Within r2SCAN+U, NiGa2TeO6 (No. 15) is found to have a density of states effective mass for electrons of 4.1 mₑ, an electron effective density of states (Nc) at 300 K of 2.1e+20 cm⁻³, a gap to the next-higher conduction band in the same spin channel of 0.17 eV, an effective mass of a hole (m*h) of 3.7 mₑ, a hole DOS effective mass of 4.6 mₑ and a NV (300 K) of 2.5e+20 cm⁻³.
Within r2SCAN, Y2Ru5B4 (No. 69) is found to have a volume-specific absorption cross-section σ_abs/V of a small sphere in H₂O (400–700 nm) of 17 μm²/μm³ and a volume-specific absorption cross-section σ_abs/V of a small sphere in H₂O (700–1350 nm) of 6.4 μm²/μm³.
Within r2SCAN, BaNdGaO4 (No. 19) is found to have a Fröhlich α (electrons) of 2.81, a polaronic binding energy of a conduction electron of 159 meV, an e⁻ polaron eff. mass of 1.6 mₑ and an effective LO phonon energy ħω_LO of 55 meV.
Within r2SCAN+rVV10, BaMgS2 (No. 59) is found to have a mean Ba on-site force constant of 66 N/m, a mean Mg on-site force constant of 102 N/m and a mean S on-site force constant of 93 N/m.
A neutral tellurium vacancy in PdBiTe (No. 198) (24 atoms per supercell, pure elements as reference) was studied in rev-vdW-DF2, where its E_f equals 2.06 eV.
Within r2SCAN+U, CsK2Mo3F12 (No. 166) is found to have a closest Mo–F contact distance of 2.02 Å, a closest K–F contact distance of 2.54 Å and a closest Cs–F contact distance of 2.96 Å.
Electrons in ilmenite-type CuVO3 (R-3) was studied in r2SCAN + SOC (remark: The undoped crystal's own electrons and holes change the coefficient by 10 μV/K or more up to 10¹⁹ per cm³ at 600 K and up to 10²⁰ at 900 K, and the second set's often at heavier doping and lower temperature too. Those values hang on the gap, and on giving electrons and holes the same relaxation time. r2SCAN usually makes a gap too narrow. HSE06 gives these bands a gap of 1.43 eV), where its Seebeck coefficient S at T = 300 K and doping concentration 1e+18 cm⁻³ equals -746 uV/K, its Seebeck coefficient S at T = 300 K and doping concentration 1e+19 cm⁻³ equals -548 uV/K, its Seebeck coefficient S at T = 300 K and doping concentration 1e+20 cm⁻³ equals -351 uV/K and its Seebeck coefficient S at T = 300 K and doping concentration 1e+21 cm⁻³ equals -168 uV/K.
Within r2SCAN+U, Cu2Mn3V(PO4)6 (No. 1) is found to have a mean net atomic charge of Cu from Bader analysis of 1.38 e, a mean net atomic charge of Mn from Bader analysis of 2.03 e, a mean net atomic charge of V from Bader analysis of 2.33 e, a mean net atomic charge of P from Bader analysis of 3.90 e and a mean net atomic charge of O from Bader analysis of -1.44 e.
In substituting for Ti in CdTiO3 (Pmc21) (1 in 8) was studied in PBEsol (remark: doubtful: the moment doesn't fit the electron count, so bands are partly filled on this k-mesh), where its total magnetization of the cell equals 0.888 μB and its maximum local spin moment equals 0.078 μB.
Within r2SCAN, VWSi4 (No. 12) is found to have a real relative permittivity (n² − k²) at 633 nm of 18 and an imaginary part of the dielectric constant at a wavelength of 633 nm of 8.5.
monazite-type yttrium(III) phosphate was studied in r2SCAN, where its mean Y on-site force constant equals 195 N/m, its mean P on-site force constant equals 1029 N/m and its mean O on-site force constant equals 347 N/m.
Within r2SCAN+rVV10, CsZnBr3 (No. 12) is found to have an effective electron mass at 19° to the a* axis of 0.35 mₑ, an electron effective mass along the b axis of 0.37 mₑ and a me* (19° from [001]) of 0.44 mₑ.
Y4BBr6 (No. 15) was studied in r2SCAN+rVV10, where its closest Y–B contact distance equals 2.51 Å and its closest Y–Br contact distance equals 2.75 Å.
A cadmium-on-palladium substitution (site 2 of 2) in NaPd3Ge2 (No. 74) (1 in every 18 substituted) was studied in vdW-DF3-opt2, where its near-Fermi-level density of states (DOS, window half-width ≈ 0.4 eV) equals 0.273 states/eV per atom.
Within r2SCAN, K2BrClF8 (No. 71) is found to have an energy above the convex hull of 26 meV/atom, a cohesion energy of 2.57 eV atom⁻¹ and a ρ of 3.02 g cm⁻³.
ZrTi2Sb (No. 63) was studied in r2SCAN, where its EFG tensor eigenvalue Vzz for Zr equals -4.37 ×10²¹ V/m², its ηQ(Zr) equals 0.01, its abs(CQ) for Zr equals 18.6 MHz, its position of the highest-frequency peak in the zirconium NQR spectrum equals 5.58 MHz, its EFG tensor eigenvalue Vzz for Sb equals 1.45 ×10²¹ V/m² and its ηQ(Sb) equals 0.03.